According to DFT-r2SCAN, Fr2MnCdBrCl5 (space group Cm) has an average volume per atom of 32 Å³/atom.